Mg3Sb2As4 in P-43m; vdW-DF-cx; unit cell volume (Z = 1): 258.9 Å³